First-principles data

With r2SCAN, we obtain for orthorhombic VAg5O4F2 [Amm2, #38] (remark: elastically unstable) a density of 6.69 g/cm³.

With r2SCAN+U, we obtain for rhombohedral MgTiB2O6 [R-3, #148] a density of 3.46 g/cm³ and an energy above competing phases of 9 meV/atom.

With r2SCAN, we obtain for orthorhombic silver hafnium fluoride (AgHfF5) [Immm, #71] a density of 5.11 g/cm³.

Calculations on HfPtB [Pmmm] with r2SCAN yield a density of 15.72 g/cm³, a cohesive energy of 7.12 eV/atom and a states at Fermi level of 0.286 per eV per atom.

With PBEsol, we obtain for orthorhombic hafnium zirconium vanadium nitride (HfZr2VN4) [Pmmm, #47] a density of 8.806 g/cm³, a mean distance to the nearest neighbour of 2.203 Å, a lattice constant a of 3.152 Å, a lattice constant b of 4.466 Å, a lattice constant c of 6.269 Å and a mean distance from the V site to its 6 nearest neighbours of 2.211 Å.

Calculations on Hf0.89Zr0.11O2 glass with r2SCAN+rVV10 (remark: a learned potential made the glass) yield a density of 9.02 g/cm³.

With r2SCAN, we obtain for trigonal Zn2SeTe [P3m1, #156] a density of 5.463 g/cm³, a mean distance to the nearest neighbour of 2.505 Å, a lattice constant a of 4.161 Å, a lattice constant c of 6.837 Å and a mean distance from the Zn site to its 4 nearest neighbours of 2.555 Å.

Calculations on MgGa2SiO6 [I4/m] with r2SCAN yield a density of 5.020 g/cm³, a mean distance to the nearest neighbour of 1.816 Å, a lattice constant a of 5.318 Å, a lattice constant c of 6.733 Å and a mean distance from the Ga site to its 12 nearest neighbours of 2.601 Å.

With r2SCAN, we obtain for BiRuTe [P21/c] a density of 10.27 g/cm³, an energy above competing phases of -18 meV/atom and a cohesive energy of 3.83 eV/atom.

Calculations on orthorhombic intermetallic Ta2Ru3Pd3 [Pmmm, #47] with r2SCAN yield a density of 13.84 g/cm³, an energy above competing phases of 52 meV/atom, a cohesive energy of 6.21 eV/atom and a states at Fermi level of 0.61 per eV per atom.

With r2SCAN, we obtain for monoclinic intermetallic MnFe5Al6 [C2/m, #12] a density of 5.42 g/cm³, an energy above competing phases of 64 meV/atom, a cohesive energy of 4.21 eV/atom and a states at Fermi level of 0.48 per eV per atom.

With r2SCAN, we obtain for tetragonal intermetallic MgRh [P4/nmm, #129] (no spin) a density of 6.38 g/cm³, a cohesive energy of 3.76 eV/atom and a states at Fermi level of 1.228 per eV per atom.

Calculations on trigonal Sc2Ge3Br12 [P-3, #147] with r2SCAN+rVV10 yield a density of 4.14 g/cm³, an energy above competing phases of 33 meV/atom and a cohesive energy of 3.44 eV/atom.

With r2SCAN+rVV10, we obtain for amorphous Ge37Sb5Se58 (remark: a learned potential made the glass) a density of 4.618 g/cm³, a Young's modulus of 23.710 GPa, a mean coordination of 2.767, a mean bond length of 2.447 Å and a formation energy of -0.171 eV/atom.

Calculations on WNiSi [Pnma] with r2SCAN yield a density of 11.95 g/cm³, an energy above competing phases of 67 meV/atom, a cohesive energy of 6.12 eV/atom and a states at Fermi level of 0.31 per eV per atom.

Calculations on hexagonal InHf4C2Se [P-6m2, #187] with r2SCAN yield a density of 11.55 g/cm³, a mean distance to the nearest neighbour of 2.451 Å, a lattice constant a of 3.373 Å, a lattice constant c of 13.59 Å and a mean distance from the In site to its 6 nearest neighbours of 3.136 Å.

Calculations on rhombohedral tungsten molybdenum oxide (WMo7O24) [R3, #146] with r2SCAN+U yield a density of 4.79 g/cm³ and an energy above competing phases of 15 meV/atom.

Calculations on amorphous Si57Al27Mg16 oxide with r2SCAN+rVV10 (remark: a learned potential made the glass) yield a density of 2.593 g/cm³, a Young's modulus of 82.997 GPa, a mean coordination of the cations of 4.153, a mean bond length of 1.739 Å and a formation energy of -3.007 eV/atom.

With r2SCAN, we obtain for tetragonal titanium niobium oxide (TiNb2O6) [P42/mnm, #136] a density of 5.34 g/cm³, a cohesive energy of 6.79 eV/atom and a states at Fermi level of 0.239 per eV per atom.

With r2SCAN, we obtain for orthorhombic Co2LaAsN [Cmcm, #63] a density of 7.85 g/cm³, an energy above competing phases of 19 meV/atom, a cohesive energy of 4.95 eV/atom and a states at Fermi level of 0.53 per eV per atom.

With r2SCAN, we obtain for Mg2RhAl4Ge2 [I4/mmm] a density of 4.21 g/cm³, an energy above competing phases of 25 meV/atom, a cohesive energy of 3.86 eV/atom and a states at Fermi level of 0.14 per eV per atom.

Calculations on 2H-barium nickelate with r2SCAN+U yield a density of 6.13 g/cm³ and an energy above competing phases of -70 meV/atom.

When CoSi (P213) is measured, the density is 6.506 g/cm³ (FeSi type). Calculations on B20 cobalt monosilicide with r2SCAN+rVV10 yield a density of 6.90 g/cm³, an energy above competing phases of -111 meV/atom, a cohesive energy of 5.41 eV/atom and a states at Fermi level of 0.14 per eV per atom.

With r2SCAN, we obtain for glassy W76Nb18Zr6 (remark: a learned potential made the glass) a density of 15.574 g/cm³, a mean coordination of 12.816, a mean bond length of 2.933 Å and a formation energy of 0.343 eV/atom.

With r2SCAN+rVV10, we obtain for amorphous Si62Al20B12P6 oxide (remark: a learned potential made the glass) a density of 2.29 g/cm³.

With r2SCAN+rVV10, we obtain for La3ZrO [Pm-3m] a density of 6.69 g/cm³, an energy above competing phases of 87 meV/atom and a states at Fermi level of 0.94 per eV per atom.

Calculations on tetragonal intermetallic Zr2Zn2Al [I4/mmm, #139] with r2SCAN yield a density of 6.37 g/cm³, an energy above competing phases of 91 meV/atom, a cohesive energy of 3.94 eV/atom and a states at Fermi level of 0.51 per eV per atom.

With r2SCAN+U, we obtain for triclinic Fe3SiO6F [P1, #1] a density of 4.10 g/cm³.

With vdW-DF3-opt2, we obtain for CsKCl [R3m] a density of 2.24 g/cm³, an energy above competing phases of 93 meV/atom and a states at Fermi level of 0.37 per eV per atom.

With r2SCAN+rVV10, we obtain for HfO2-La2O3-ZrO2 glass (molar ratio 43.4:20.5:36.1) (remark: a learned potential made the glass) a density of 7.153 g/cm³, a Young's modulus of 115.073 GPa, a mean coordination of the cations of 6.615, a mean bond length of 2.261 Å and a formation energy of -3.742 eV/atom.

Calculations on In2O3-Ga2O3-ZrO2 glass (molar ratio 34.9:23.8:41.3) with r2SCAN+rVV10 (remark: a learned potential made the glass) yield a density of 5.96 g/cm³.

Experiment gives Cu3AsS4 (enargite, Pmn21) a density of 4.45 g/cm³ (specific gravity). With r2SCAN, we obtain for monoclinic Cu3AsS4 [Pc, #7] a density of 4.515 g/cm³, a mean distance to the nearest neighbour of 2.250 Å, a lattice constant a of 6.323 Å, a lattice constant b of 7.162 Å, a lattice constant c of 6.902 Å and a β of the conventional cell of 112.0 °.